First-principles data

the RPA on formation and cohesion (on r2SCAN's orbitals) gives MnSc2N3 (C2/m) a cohesive energy by the RPA of 5.60 eV per atom.